Simulation summary

SnLiH (P2_1/m, No. 11)
functional: GGA-PBEsol
bulk elastic modulus: 26 GPa

GeIBr (R-3m, No. 166)
functional: r²SCAN, without spin-orbit coupling
electron effective mass m*: 0.39 m₀

a-Nb-Ta-O (cation ratio Nb:Ta = 50:50)
functional: r²SCAN+rVV10
remark: a learned potential made the glass
Cahill-Pohl minimum thermal conductivity at 300 K: 0.78 W/mK
Cahill minimum lattice thermal conductivity κ_min at high temperature: 0.84 W/mK
v_L: 4.24 km/s
v_T: 2.38 km/s

Ni3PdCo2As3 (Amm2, No. 38)
functional: GGA-PBEsol
bulk elastic modulus: 197 GPa